1. cubic VSrO3: vdW-DF2 unit cell volume 61.22 Å³, number of atoms in the cell 5, volume per atom 12.24 Å³
2. CsPSO6 (space group P21/m, #11): r2SCAN meta-GGA cell volume (Z = 2) 268.0 Å³